First-principles data

DFT-r2SCAN predicts that hcp Sc (P63/mmc) has an isobaric heat capacity at room temperature of 24.5 J/(mol K), a specific heat c at room temperature of 0.545 J/g·K and an electronic specific heat Cel of 0.7 J/(mol K). Experiment gives Sc (P63/mmc) a heat capacity of 25.2 J/(mol K) (293 K).
DFT-r2SCAN predicts that L21 Co2MnSn has an isobaric heat capacity at room temperature of 95.6 J/(mol K), a specific heat c at room temperature of 0.328 J/g·K and an electronic specific heat Cel of 1.2 J/(mol K).